{"compound": "Cu2AuGeS4", "space_group": "I-42m, No. 121", "method": "r²SCAN", "imaginary part of the interband dielectric function at 0.5 eV": 18, "imaginary part of the interband dielectric function at 0.75 eV": 7.6, "imaginary part of the interband dielectric function at 1 eV": 4.4, "imaginary part of the interband dielectric function at 1.25 eV": 2.3, "imaginary part of the interband dielectric function at 1.5 eV": 1.2, "imaginary part of the interband dielectric function at 2 eV": 1.4}